Q: What does r²SCAN + SOC give for holes in the valence band of WMo2Se6 (P3m1) (remark: The undoped crystal's own electrons and holes change the coefficient by 10 μV/K or more up to 10¹⁸ per cm³ at 900 K, and the second set's often at heavier doping and lower temperature too. Those values hang on the gap, and on giving electrons and holes the same relaxation time. r2SCAN usually makes a gap too narrow. HSE06 gives these bands a gap of 1.30 eV)?
A: The thermoelectric power (TEP) at 900 K with doping of 1e+18 per cubic centimetre is 477 μV/K, the thermoelectric power (TEP) at 900 K with doping of 1e+19 per cubic centimetre is 437 μV/K, the thermoelectric power (TEP) at 900 K with doping of 1e+20 per cubic centimetre is 248 μV/K and the thermoelectric power (TEP) at 900 K with doping of 1e+21 per cubic centimetre is 107 μV/K.

Q: What does r²SCAN + SOC give for holes in the valence band of PtSnS4 (C2/m)?
A: The thermoelectric power (TEP) at 900 K with doping of 1e+18 per cubic centimetre is 698 μV/K, the thermoelectric power (TEP) at 900 K with doping of 1e+19 per cubic centimetre is 505 μV/K, the thermoelectric power (TEP) at 900 K with doping of 1e+20 per cubic centimetre is 309 μV/K and the thermoelectric power (TEP) at 900 K with doping of 1e+21 per cubic centimetre is 135 μV/K.